At the r2SCAN level, tetragonal YPtAu2 in I4/mmm shows a unit cell volume of 150.1 Å³ and a number of atoms in the cell of 8.
At the MACE-MPA-0 (a learned potential that was trained on PBE), at its own relaxed structure and not DFT's level, Zr2Ag in I4/mmm shows a unit cell volume of 128.9 Å³, a number of formula units Z of 2 and a volume per atom of 21.49 Å³.
At the r2SCAN level, trigonal Ba2NiPtO6 in P3m1 (remark: doubtful) shows a unit cell volume of 143.2 Å³, a number of formula units Z of 1 and a volume per atom of 14.32 Å³.
According to PBE, Ni6CdHg2Pb3 in P-6m2 has a unit cell volume of 220.8 Å³ and a number of atoms in the cell of 12.
At the EAM (force field) level, trigonal PdNi2 in P-3m1 shows a unit cell volume of 74.82 Å³, a number of atoms in the cell of 6 and a volume per atom of 12.47 Å³.
At the PBEsol level, rhombohedral In2Ga3Al2As7 in R3m shows a unit cell volume (hexagonal axes, Z = 3) of 1018 Å³.
According to r2SCAN, trigonal GeN in P3m1 has a unit cell volume of 58.52 Å³ and a number of atoms in the cell of 4.
According to WC, NbMoAuAl5 in Pmm2 has a unit cell volume of 124.5 Å³ and a number of atoms in the cell of 8.
At the HSE06 level, tetragonal Sr2MgH2O2 in I4/mmm shows a unit cell volume of 206.2 Å³ and a number of atoms in the cell of 14.
According to optB86b-vdW, orthorhombic Y3Mg2Ru in Cmmm has a unit cell volume (24 atoms) of 583.0 Å³ and a volume per atom of 24.29 Å³.
At the HSE06 level, tetragonal Li3AsSe4 in I-42m shows a unit cell volume of 382.7 Å³ and a number of formula units Z of 2.
At the HSE06 level, trigonal SrLaPd2Sb2 in P-3m1 shows a unit cell volume (Z = 1) of 158.2 Å³.